- ordered ZnSnAs0.5PSb0.5 (space group P1): GGA-PBEsol energy of mixing ΔE_mix (reference states: Zn2Sn2As3Sb and Zn2Sn2P3Sb, both in space group C2) -2.640 meV per atom